Formula & Space group & Method & Formation energy from the elements [eV per atom] \\
\hline
cubic Tl₃Lu & Pm3̄m, #221 & PET-OMAD-S (machine-learned potential) & -0.19 \\
hexagonal ZnNi₂Mg₃Ac₃ & P6̄2m, #189 & r²SCAN & -0.19 \\